Computed values

Pb2ZrTiO6 (Cm, #8) was studied in r2SCAN, where its largest longitudinal e equals 7.38 C/m², its size of hydrostatic d equals 21.3 pC/N, its largest longitudinal g equals 119 mV m/N, its largest thickness coupling k2 equals 36.1 %, its largest shear thickness coupling k2 equals 81.2 % and its largest clamped film e31f equals 12.6 C/m².

CuC6N2H4SCl (Ima2) was studied in r2SCAN+rVV10 and r2SCAN, where its largest longitudinal e equals 0.23 C/m², its size of hydrostatic d equals 7.9 pC/N, its largest thickness coupling k2 equals 4.7 %, its largest clamped film e31f equals 0.15 C/m² and its largest harvesting figure equals 0.54 GPa.

TmCrO4 (I4122, #98) was studied in r2SCAN+U and HSE06, where its largest longitudinal e equals 0.00 C/m², its largest longitudinal d equals 0.0 pC/N, its largest shear d equals 2.4 pC/N, its size of hydrostatic d equals 0.0 pC/N, its largest longitudinal g equals 0.0 mV m/N and its largest thickness coupling k2 equals 0.0 %.

Within r2SCAN+U and HSE06, YBiNi2O6 (R3) is found to have a largest longitudinal e of 1.41 C/m², a largest longitudinal d of 8.9 pC/N, a largest shear d of 9.8 pC/N, a size of hydrostatic d of 6.5 pC/N, a largest longitudinal g of 67.6 mV m/N and a largest thickness coupling k2 of 8.2 %.

Ba2Cu2SeSF2 (P4mm, #99) was studied in r2SCAN, where its largest longitudinal e equals 0.10 C/m², its largest longitudinal d equals 1.1 pC/N, its largest shear d equals 2.3 pC/N, its size of hydrostatic d equals 1.1 pC/N, its largest longitudinal g equals 9.4 mV m/N and its largest thickness coupling k2 equals 0.1 %.